First-principles data

[DFT-r2SCAN] Ga1 Pd4 Y5 (space group P4/mmm, tetragonal): unit cell volume = 217.0 Å³, number of atoms in the cell = 10
[GFN1-xTB (tight binding)] Co1 Ni2 Si6 (space group P-3m1, trigonal): unit cell volume = 129.9 Å³, number of formula units Z = 1, volume per atom = 14.43 Å³
[DFT-r2SCAN] Cu1 La1 Zr1 (space group Cmcm, orthorhombic): volume of the unit cell = 283.4 Å³, number of formula units Z = 4
[DFT-r2SCAN] Ag1 B1 C4 N3 P1 (space group R3m, rhombohedral): unit cell volume (hexagonal axes) = 608.9 Å³, number of atoms in the cell = 30
[DFT-r2SCAN] Cd1 Cu2 Ge1 S2 Te2 (space group C2, monoclinic): volume of the unit cell (Z = 2) = 381.6 Å³
[PET-OMat-S (machine-learned potential)] O4 Si1 Ti1 (space group C2, monoclinic): conventional cell volume (Z = 4) = 502.2 Å³, volume per atom = 20.93 Å³
[SevenNet-l3i5 (machine-learned potential)] Ca1 La3 Pt2 Si2 (space group P1, triclinic): volume of the unit cell (Z = 2) = 404.5 Å³
[DFT-PBEsol] Ga1 Ni4 Y1 (space group Cmmm, orthorhombic): cell volume = 163.0 Å³, number of formula units Z = 2
[PET-OMat-S (machine-learned potential)] Ag2 Ni1 Ru1 (space group P4/mmm, tetragonal): unit cell volume = 59.85 Å³, number of atoms in the cell = 4
[MACE-MPA-0 (machine-learned potential)] Lu2 O2 Se1 (space group P-3m1, trigonal): conventional cell volume (5 atoms) = 81.05 Å³
[DFT-r2SCAN] TiCuAl5 (space group P4/mmm): unit cell volume = 109.6 Å³, number of formula units Z = 1, volume per atom = 15.66 Å³
[vdW-DF3-opt2] C2 Ca1 K2 O6 (space group R-3m, rhombohedral): unit cell volume (hexagonal axes, 33 atoms) = 446.5 Å³
[DFT-r2SCAN] Au3 Ga2 Mg1 (space group P-3m1, trigonal): cell volume = 206.2 Å³, number of atoms in the cell = 12
[r²SCAN+SOC] La1 Ni1 Rh1 Zn1 (space group R3m, rhombohedral): unit-cell volume (hexagonal axes, 12 atoms) = 230.1 Å³, volume per atom = 19.17 Å³
[DFT-PBEsol] Al1 Ge3 Ni2 (space group C2221, orthorhombic): unit-cell volume = 341.3 Å³, number of formula units Z = 4, volume per atom = 14.22 Å³
[r²SCANh] beta-Mg3As2: conventional cell volume (5 atoms) = 105.5 Å³
[DFT-r2SCAN] Cu4 La13 Mg4 Sm3 (space group R3m, rhombohedral): unit cell volume (hexagonal axes, 72 atoms) = 2229 Å³
[PBE+U] As2 Mn1 O9 P1 (space group C2/c, monoclinic): unit cell volume = 724.4 Å³, number of formula units Z = 4
[DFT-PBEsol] Co1 Rh3 Zr4 (space group Pm, monoclinic): cell volume V = 137.4 Å³, number of formula units Z = 1
[DFT-r2SCAN] TlScO3 (space group R3c): volume of the unit cell (hexagonal axes) = 385.8 Å³, number of formula units Z = 6, volume per atom = 12.86 Å³
[EAM (force field)] Co2 Ni3 Pt1 (space group Amm2, orthorhombic): conventional cell volume = 136.6 Å³, number of formula units Z = 2, volume per atom = 11.38 Å³
[HSE06+D3(BJ)] Al1 S3 Si1 (space group C2/m, monoclinic): volume of the conventional unit cell (20 atoms) = 386.3 Å³
[r²SCAN0] BaSrAgBi (space group F-43m): cell volume V = 558.2 Å³, number of atoms in the cell = 16
[DFT-PBEsol] Al2 Ga1 In1 N4 (space group Pm, monoclinic): conventional cell volume = 94.42 Å³, number of formula units Z = 1